DFT results

Crystal  Symmetry  Case  Method  Remark  Result
Ag2Au4Al  #65  -  r2SCAN  -  R(450 nm) 73 %; R(550 nm) 83 %; R(633 nm) 82 %; R(650 nm) 82 %
Sr2MgSn  #225  -  HSE06  doubtful: it includes the strain energy of another functional's geometry  formation energy -0.43 eV per atom
WFeNi2  #139  -  r2SCAN  -  local magnetic moment on W -0.37 Bohr magnetons; local magnetic moment on Fe 2.53 Bohr magnetons; local magnetic moment on Ni -0.13 Bohr magnetons
BaSrTe2  #123  -  r2SCAN+rVV10  -  1D u_rms(Ba) at 298 K 0.108 angstrom; 1D u_rms(Sr) at 298 K 0.119 angstrom; 1D u_rms(Te) at 298 K 0.112 angstrom
Sb2TeS2  #166  holes  r2SCAN + SOC  The undoped crystal's own electrons and holes change the coefficient by 10 μV/K or more up to 10¹⁸ per cm³ at 600 K and up to 10¹⁹ at 900 K, and the second set's often at heavier doping and lower temperature too. Those values, of which some even have their sign reversed, hang on the gap, and on giving electrons and holes the same relaxation time. r2SCAN usually makes a gap too narrow. HSE06 gives these bands a gap of 1.08 eV  absolute Seebeck coefficient S(T = 300 K) at doping level N = 1e+18 cm⁻³ 594 μV K⁻¹; absolute Seebeck coefficient S(T = 300 K) at doping level N = 1e+19 cm⁻³ 398 μV K⁻¹; absolute Seebeck coefficient S(T = 300 K) at doping level N = 1e+20 cm⁻³ 216 μV K⁻¹; absolute Seebeck coefficient S(T = 300 K) at doping level N = 1e+21 cm⁻³ 87 μV K⁻¹
Y5Se2S5  #12  -  r2SCAN  metallic, and in good metals electrons carry most of the heat  Pugh's ratio B/G 2.07; longitudinal elastic wave velocity (vl) 5.33 km/s; shear wave velocity 2.89 km/s; average sound speed v_avg 3.22 km/s; Debye temperature 333 K; minimum lattice thermal conductivity 0.75 W m⁻¹ K⁻¹
MgScAlO4  #74  -  r2SCAN  -  elastic modulus c44 126 GPa; elastic modulus c55 118 GPa; elastic modulus c66 90.4 GPa
IrPt4Ag3  P3m1  +1.5% biaxial strain in the (0001) plane  PET-OMat-S (machine-learned potential)  -  E(ε) − E(0) 6.674 meV/atom; average in-plane stress (σxx + σyy)/2 (tensile > 0) 4.166 GPa